CoMnSeO6 [C2/c]; hybrid DFT (HSE06); calculated bandgap energy: 1.66 eV
rubidium silver nickel fluoride (Rb2AgNiF6) [Fm-3m, #225]; r²SCAN+rVV10; calculated bandgap energy: 0.00 eV
cadmium gallium sulfide (Cd2Ga2S5) [P-3m1, #164], at the lattice parameters of Mg2Ga2S5; DFT (LDA); calculated bandgap energy: 0.44 eV
InGeS3 [P-31m]; DFT (LDA); calculated bandgap energy: 0.97 eV
C17H15N3O3 [Cc, #9]; hybrid DFT (HSE06); calculated bandgap energy: 3.07 eV
hafnium nitride (Hf6N5) [C2/m, #12]; DFT (r2SCAN); calculated bandgap energy: 0.00 eV
yttrium scandium indium nitride (Y2Sc2InN5) [Imm2, #44]; hybrid DFT (HSE06); calculated bandgap energy: 1.67 eV
chlorargyrite (AgCl); hybrid DFT (HSE06); calculated bandgap energy: 2.41 eV; vs experiment: band gap 3.2 eV (indirect)